{"compound": "Zr₅Ru₄Ga", "space_group": "P4/mmm", "method": "r2SCAN", "number of 4d electrons per zirconium atom in filled states": 2.9, "barycentre of the filled part of the Zr 4d band referenced to the Fermi energy [eV]": -2.94, "number of 4d electrons per ruthenium atom in filled states": 7.4, "barycentre of the filled part of the Ru 4d band referenced to the Fermi energy [eV]": -2.95, "number of 4s electrons per gallium atom in filled states": 1.1, "barycentre of the filled part of the Ga 4s band referenced to the Fermi energy [eV]": -7.21}
{"compound": "La₄Pd₃Au₅", "space_group": "Pm", "method": "r2SCAN", "ΔHf [eV per atom]": -0.9}
{"compound": "Ba3Mn2O8", "space_group": "R-3m", "system": "(0001) surface, ending in Ba over 3 O, from the bulk band edges", "method": "r2SCAN+U", "surface ionisation energy [eV]": 3.6}
{"compound": "K3Sc3HfSe8", "space_group": "R-3m", "method": "r2SCAN+rVV10", "ΔHf [eV per atom]": -1.8}
{"compound": "Ta₂P₃", "space_group": "P-6m2", "method": "PBEsol", "elastic stiffness constant C33 [GPa]": 437.4, "elastic stiffness constant C44 [GPa]": 103.8, "isotropically averaged Drude plasma energy [eV]": 3.166, "ωp (basal plane) [eV]": 3.271, "ωp ∥ c [eV]": 2.944, "(ρλ)_avg over directions [10⁻¹⁶ Ω m²]": 21.28}
{"compound": "ZrP₁₂", "space_group": "Fm-3m", "method": "PBEsol", "cell volume per atom [A^3/atom]": 19}
{"compound": "CdIn₄Sb₄S", "space_group": "I-4", "method": "r2SCAN+rVV10", "mass density [g cm⁻³]": 5.55, "decomposition energy ΔEd (compound minus competing phases) [meV per atom]": 73, "crystal binding energy relative to isolated atoms [eV per atom]": 2.86}
{"compound": "NbSiSb", "space_group": "P4/nmm", "method": "PBEsol", "remark": "without LO-TO splitting", "top zone-centre optical mode [cm-1]": 377}
{"compound": "MgTi₃N₄", "space_group": "Pm-3m", "method": "G0W0@r2SCAN", "τe at 2 eV (G₀W₀) [fs]": 3.0, "electron IMFP at 2 eV (G0W0) [nm]": 0.6, "electron IMFP at 5 eV (G0W0) [nm]": 0.5, "quasihole lifetime at 2 eV from one-shot GW [fs]": 9.2, "hole λ_inel (2 eV, G₀W₀) [nm]": 3.7}
{"compound": "Ag2MgSiTe4", "space_group": "I-42m", "method": "r2SCAN+rVV10", "cell volume per atom [A^3/atom]": 31}
{"compound": "Nb6SbTe", "space_group": "Pm-3", "system": "(111) surface, ending in 3 Nb over Te and, on the other side, ending in Sb over 3 Nb", "method": "r2SCAN", "surface energy averaged over both terminations [J m⁻²]": 2.09, "average isotropic surface stress (positive = tensile) [N/m]": 1.5}
{"compound": "Ca2Y3Mg2", "space_group": "Cmmm", "method": "r2SCAN", "mass density [g cm⁻³]": 2.84}
{"compound": "RbZn₄As₂P", "space_group": "P4/mmm", "method": "HSE06", "calculated smallest direct gap [eV]": 0.59, "calculated Eg^SOC [eV]": 0.52, "calculated direct band gap with SOC [eV]": 0.52}
{"compound": "Co₃Bi", "space_group": "P-1", "method": "r2SCAN+rVV10", "max. atomic moment [μB]": 1.96, "abs((N_↑ − N_↓)/(N_↑ + N_↓)) at EF [%]": 50}
{"compound": "AgAuF3", "space_group": "Pmmn", "method": "r2SCAN", "Vzz(Ag) [×10²¹ V/m²]": -6.54, "asymmetry parameter of the electric field gradient at Ag": 0.49}
{"compound": "YTaO₄ (yttrium orthotantalate)", "space_group": "Cmc2₁", "method": "MACE-MPA-0+D3(BJ) (machine-learned potential)", "softest optical mode frequency at q = 0 (negative if unstable) [cm-1]": 70.79}